First-principles data

Q: What does r²SCAN with HSE06 band edges give for Si vacancy in K2NiF4-type Ca2SiO4 (I4/mmm)?
A: The FWHM at 300 K of the luminescence from electron capture by a centre of charge -3 is 0.61 eV.

Q: What does r²SCAN with HSE06 band edges give for the Mn<sub>As</sub> defect in PbAs<sub>2</sub>O<sub>6</sub> (#162) (remark: further charges may be stable)?
A: The luminescence band width at 300 K for capture of a hole by the defect with charge -2 is 0.72 eV.

Task: estimate the r²SCAN with HSE06 band edges result for the Cu<sub>Zn</sub> defect in wurtzite ZnS (#186) (remark: further charges may be stable).
Answer: FWHM at 300 K of the luminescence from electron capture by a centre of charge 0 0.27 eV

Q: What does r²SCAN with HSE06 band edges give for the Sb<sub>Ge</sub> defect in clinopyroxene CaZnGe<sub>2</sub>O<sub>6</sub> (#15) (remark: further charges may be stable)?
A: The luminescence band width at 300 K for capture of a hole by the defect with charge -1 is 0.68 eV.

Q: What does r²SCAN with HSE06 band edges give for interstitial Se in Zn3BeSe4 (I-42m)?
A: The FWHM at 300 K of the luminescence from electron capture by a centre of charge +1 is 0.29 eV.

Q: What does r²SCAN with HSE06 band edges give for the Ga<sub>V</sub> defect in GaVO<sub>4</sub> (#12) (remark: further charges may be stable)?
A: The FWHM at 300 K of the luminescence from electron capture by a centre of charge -1 is 0.63 eV.

Task: estimate the r²SCAN with HSE06 band edges result for the Cr<sub>Ge</sub> defect in Ag<sub>2</sub>HgGeS<sub>4</sub> (#121).
Answer: FWHM at 300 K of the luminescence from electron capture by a centre of charge +1 0.25 eV

Task: estimate the r²SCAN with HSE06 band edges result for Ba vacancy in BaZn2(AsO4)2 (P21/c).
Answer: FWHM at 300 K of the luminescence from electron capture by a centre of charge -1 0.69 eV

Q: What does r²SCAN with HSE06 band edges give for interstitial S in CdZnS2 (Pmc21)?
A: The FWHM at 300 K of the luminescence from electron capture by a centre of charge +1 is 0.36 eV.

Task: estimate the r²SCAN+rVV10 with HSE06 band edges result for the Te<sub>Bi</sub> defect in LaBi<sub>3</sub>Te<sub>6</sub> (#11) (site 2e at 0.96 0.25 0.7).
Answer: luminescence band width at 300 K for capture of a hole by the defect with charge 0 0.26 eV

Task: estimate the r²SCAN+rVV10 with HSE06 band edges result for the Te<sub>Sb</sub> defect in Sb<sub>2</sub>S<sub>3</sub> (#12) (site 4i at 0.13 0 0.49).
Answer: luminescence band width at 300 K for capture of a hole by the defect with charge -1 0.33 eV

Task: estimate the r²SCAN+rVV10 with HSE06 band edges result for the Ni<sub>In</sub> defect in SrIn<sub>2</sub>S<sub>4</sub> (#70) (site 32h at 0.09 0 0.95) (remark: further charges may be stable).
Answer: FWHM at 300 K of the luminescence from electron capture by a centre of charge 0 0.38 eV

Q: What does r²SCAN with HSE06 band edges give for the B<sub>Si</sub> defect in CNAS (Ca<sub>3</sub>Al<sub>3</sub>NbSi<sub>2</sub>O<sub>14</sub>)?
A: The FWHM at 300 K of the luminescence from electron capture by a centre of charge 0 is 0.89 eV.

Task: estimate the r²SCAN with HSE06 band edges result for a Tl-for-Pb substitution (Tl_Pb) in Pb2SmAl3O8 (Pn-3m, No. 224) (remark: further charges may be stable; The perfect crystal gains by a distortion that a defect or a carrier set off in another calculation, so it is probably unstable at 0 K, and these numbers are for the undistorted form).
Answer: FWHM at 300 K of the luminescence from electron capture by a centre of charge 0 0.67 eV

Q: What does r²SCAN with HSE06 band edges give for the Al<sub>Na</sub> defect in Rb<sub>2</sub>NaAl<sub>6</sub>F<sub>21</sub> (#5) (remark: further charges may be stable; By its imaginary polar vibration the perfect crystal would distort at 0 K, and these numbers are for the undistorted form)?
A: The luminescence band width at 300 K for capture of a hole by the defect with charge 0 is 0.93 eV.

Q: What does r²SCAN+rVV10 with HSE06 band edges give for Mg on Sm's site in NaSmSe2 (R-3m)?
A: The FWHM at 300 K of the luminescence from electron capture by a centre of charge 0 is 0.40 eV.

Task: estimate the r²SCAN+rVV10 with HSE06 band edges result for the O<sub>i</sub> defect in Bi<sub>6</sub>TeO<sub>12</sub> (#148) (remark: further charges may be stable).
Answer: FWHM at 300 K of the luminescence from electron capture by a centre of charge +2 0.55 eV

Task: estimate the r²SCAN with HSE06 band edges result for V on Zn's site in HgZn2S3 (Fdd2) (site 8a at 0 0 1.0).
Answer: FWHM at 300 K of the luminescence from electron capture by a centre of charge +2 0.34 eV